Calculations on TiS₂I₂ in C2/m with r²SCAN+D3(BJ) yield a volume of 29 Å³/atom. Calculations on TaFeGe in P63mc with PBEsol yield a magnetic moment of 0.3 μB/atom. With r²SCAN, we obtain for Rb₂CP₂ in C2/m a formation energy of -0.3 eV/atom. With r²SCAN+rVV10, we obtain for VNbZr₂N₄ in Pmm2 a volume of 11 Å³/atom. Calculations on rozenite (FeSO₄·4H₂O) with r²SCAN+U+rVV10 shifted to the HSE06 gap yield a refractive index at 589 nm (perpendicular to the bc plane) of 1.57, a refractive index at 589 nm (along c) of 1.59 and a refractive index at 589 nm (along b) of 1.59. In the lab, it shows a refractive index of 1.533 (at 589 nm). Calculations on Ta₃Ti₃Sb₂ in R32 with r²SCAN yield a states at the Fermi level of 1.12 per eV per atom. Calculations on Ba2NiUO6 in Fm-3m with r²SCAN+U yield a lowest optical vibration of 59 cm⁻¹. With r²SCAN, we obtain for BaSi in Pnma an absorption of a small sphere in water (400 to 700 nm) of 12 μm²/μm³ and an absorption of a small sphere in water (700 to 1350 nm) of 4.8 μm²/μm³. Calculations on BiGd₂O₂ in I4/mmm (-0.5% uniaxial strain along [001]) with PBEsol+SOC yield a calculated band gap of 0.0 eV. Calculations on the (001) surface plane of Al₅Co₆Fe in Cmmm (terminated by half a layer of Al, with 3 Co beneath) with r²SCAN yield an outer atoms move out from slab middle (Al) of -0.13 Å. Calculations on In₂Mg₂Ba in I4/mmm with r²SCAN yield an electrons per atom (filled shells, Ba 5p) of 6.0, a band centre from the Fermi level (filled shells, Ba 5p) of -13.75 eV, an electrons per atom (filled shells, In 5s) of 1.5, a band centre from the Fermi level (filled shells, In 5s) of -5.43 eV, an electrons per atom (filled shells, In 5p) of 3.2 and a band centre from the Fermi level (filled shells, In 5p) of -1.50 eV. With r²SCAN, we obtain for In₃AgLa in I4mm a permittivity at 633 nm (ε1) of -3.2 and a permittivity at 633 nm (ε2) of 24.